Simulation summary

compound & symmetry & case & functional & remark & result \\
\hline
Ti$_3$Ni$_4$Sb$_4$ & I-42m & at 600 K & DFT (r2SCAN) & - & lattice heat conductivity 5.4 W m-1 K-1; isotopically pure κ$_{ph}$ 5.5 W m-1 K-1; lattice thermal conductivity at a grain size of 100 nm 3.2 W m-1 K-1; lattice thermal diffusivity 2.4 mm²/s; constant-volume volumetric heat capacity ρc_v 2.22 MJ/(m³ K); anharmonic phonon linewidth as a percentage of phonon frequency (weighted by heat capacity) 1.1 \\
BaSrCaFeO$_6$ & P4/nmm & - & DFT (PBEsol) & - & ΔE$_f$ -2.2 eV atom⁻¹ \\
Cd$_3$O$_2$S & Cc & N$_{O}$, site 4a at 0.41 0.26 0.64, in the growth that favours it most & r2SCAN with HSE06 band edges & further charges may be stable & formation energy at the VBM for charge state +1 3.05 eV; formation energy at the VBM for charge state 0 2.94 eV; formation energy at the VBM for charge state -1 4.18 eV \\
HfNbRu2 & Fm-3m & - & DFT (r2SCAN) & - & reflectance trough wavelength 740 nm; R$_{min}$ at the reflectivity dip 47 % \\
ordered Mg$_{0.5}$Hg$_{0.5}$S & I4$_1$/amd & - & PET-OMAD-S (machine-learned potential) & - & ΔE$_f$ -0.8 eV atom⁻¹ \\
germanium ditelluride & I-42d & - & HSE06+SOC & - & Seebeck coefficient at zero doping and T = 600 K -48 μV K⁻¹; Seebeck coefficient at zero doping and T = 900 K -46 μV K⁻¹ \\
SrCrPu$_2$N$_4$ & Cmcm & - & DFT (r2SCAN) & - & magnetic moment on the strontium atom 0.05 Bohr magnetons; magnetic moment on the chromium atom 1.96 Bohr magnetons; magnetic moment on the plutonium atom 4.08 Bohr magnetons \\
Ba$_2$BeN$_2$ & I4/mmm & - & DFT (PBEsol) & - & minimum optical phonon frequency ω$_{min}$ at the Γ point (imaginary modes negative) 66.29 cm^-1 \\
Ca$_2$Au$_3$Zn$_4$Ga & P-4m2 & - & DFT (r2SCAN) & - & density of states at the Fermi energy 0.44 per eV per atom \\
ScPd$_2$Sn$_{0.25}$Al$_{0.75}$ & Fm-3m & random-alloy phase & DFT (r2SCAN) & - & mixing enthalpy -0.9 meV per atom; mixing enthalpy interaction parameter -0.019 eV per shared site; density 7.82 g/cc; departure of the cell volume from Vegard's law (positive if larger) 0.1 % \\
Ga$_3$C & P-1 & - & DFT (r2SCAN) & - & volume 17 Å3/atom \\
half-Heusler ThNiSn(100)/hexagonal CdS(10-10) stack, coincidence cell 2 & - & - & r2SCAN+rVV10 with HSE06 band edges & - & valence band lineup (ThNiSn measured from CdS) 1.76 eV; conduction band lineup (ThNiSn measured from CdS) -0.196 eV \\
Ba$_2$FePtO$_6$ & Fm-3m & - & r2SCAN+U & - & net magnetization 0.6 μ_B/atom \\
Zn$_5$GaAl$_6$ & C2/m & - & DFT (r2SCAN) & - & ρλ along the worst axis 7.10 ×10⁻¹⁶ Ω m² \\
Zn$_2$NCl & Pna2$_1$ & - & DFT (r2SCAN) & - & NLO coefficient d$_{powder}$ 3.00 pm/V; maximum second-order NLO coefficient d for co-polarized fundamental and SH waves 6.06 pm/V; Miller coefficient 0.080 pm/V \\
Zr$_2$BeP & P2$_1$/m & - & DFT (r2SCAN) & - & Im ε$_{inter}$ at ħω = 3 eV 13; Im ε$_{inter}$ at ħω = 5 eV 10 \\
Ti$_4$VCo$_3$ & Pmmm & - & r2SCAN+SOC & - & magnetocrystalline anisotropy coefficient 0.14 MJ/m³; MAE 0.025 meV per magnetic atom \\
YRu2IrC & P4/mmm & - & DFT (r2SCAN) & metallic, and in good metals electrons carry most of the heat & ratio of bulk to shear moduli (K/G) 1.75; P-wave velocity V$_P$ 6.06 km s⁻¹; transverse sound velocity 3.45 km s⁻¹; average speed of sound 3.84 km s⁻¹; Debye characteristic temperature 471 K; κ$_{min}$ 1.2 W m-1 K-1 \\
tetragonal AgLaOS(001) on a tetragonal MgSiAs$_2$(001) substrate & - & - & r2SCAN+rVV10 & - & ideal work of separation 1.49 J/m^2; minimum interfacial distance 2.22 Å; interface dipole barrier -0.31 eV \\
Mn2Co2Ni2InGa & P-4m2 & - & DFT (r2SCAN) & - & Im ε$_{inter}$ at ħω = 3 eV 14; Im ε$_{inter}$ at ħω = 5 eV 6.8 \\
VMnIr$_2$ & Pmm2 & - & DFT (r2SCAN) & - & ΔE$_f$ -0.5 eV atom⁻¹ \\
La$_3$Pd$_4$ & R-3 & H$_{i}$ & r2SCAN+rVV10 & - & interstitial hydrogen binding energy 0.25 eV; effective volume of one added hydrogen atom 4.0 Å³; net cell magnetic moment change ΔM for one added H atom 0.00 Bohr magnetons \\
Rb$_2$NaZnCl$_5$ & Cmc2$_1$ & - & r2SCAN+SOC & - & VB spin splitting 0.00 meV; CB spin splitting 0.00 meV \\
Rb$_2$Cu$_2$HgCl$_6$ & C2/m & - & r2SCAN+rVV10 shifted to the HSE06 gap & - & static refractive index n(0) 2.01; high-frequency dielectric constant ε$_∞$ 4.05; optical constant n at 589 nm 2.31; long-wavelength birefringence 0.119; birefringence at a wavelength of 589 nm 0.163; photon energy at which the direct absorption coefficient reaches 1 μm⁻¹ 1.79 eV \\
ZnPt$_3$O$_4$ & Cmmm & - & DFT (r2SCAN) & - & ΔE$_f$ -0.7 eV atom⁻¹ \\
Sr$_5$N$_2$Se$_2$ & C2/m & - & r2SCAN+rVV10 & - & energy separation between the two highest valence bands 0.09 eV \\
Pd4Pt2Ga & P1 & - & DFT (r2SCAN) & - & intraband plasma frequency 3.57 eV; r.m.s. Fermi speed 2.66 ×10⁵ m/s; λ × ρ$_0$ 12.1 ×10⁻¹⁶ Ω m²; minimum plasma frequency 3.25 eV; largest principal value of ω$_p$ 3.89 eV; product of resistivity and electron mean free path along the most favourable axis 10.2 ×10⁻¹⁶ Ω m² \\
rhombohedral Gd2Fe17 & R-3m & 155Gd Mössbauer spectrum & DFT (r2SCAN) & - & δ(Gd) relative to the SmPd$_3$ source 0.24 mm/s; nuclear quadrupole coupling constant of gadolinium 2.71 mm/s; electric field gradient (EFG) V$_{zz}$ at gadolinium nuclei 6.15 ×10²¹ V/m²; asymmetry parameter of the electric field gradient at Gd 0.00 \\
(20-25) La$_2$Rh$_3$Cu surface & R-3m & - & DFT (r2SCAN) & perhaps lowered by a distortion & surface energy per unit area 1.3 J/m^2 \\
Cu2Zn0.25Fe0.75GeSe4 & I-42m & random alloy & DFT (r2SCAN) & - & mixing enthalpy -0.3 meV per atom; mixing enthalpy interaction parameter -0.011 eV per shared site; density 5.50 g/cc; departure of the cell volume from Vegard's law (positive if larger) -0.1 % \\
VN3S2Br2 & P-1 & - & r2SCAN+SOC & - & VB spin splitting 0.00 meV; valence-band linear Rashba/Dresselhaus spin-splitting coefficient 0.00 eV Å; CB spin splitting 0.00 meV; spin-splitting parameter α of the conduction band 0.00 eV Å \\
Rb2Al2Si3O10 & Fdd2 & - & DFT (r2SCAN) & - & rms displacement u$_{rms}$ of Si along [100] at T = 298 K 0.089 Å; RMS atomic displacement (Si, b axis, 298 K) 0.087 Å; rms displacement of Si along c at 298 K 0.083 Å; rms displacement u$_{rms}$ of O along [100] at T = 298 K 0.121 Å; RMS atomic displacement (O, b axis, 298 K) 0.115 Å; rms displacement of O along c at 298 K 0.119 Å \\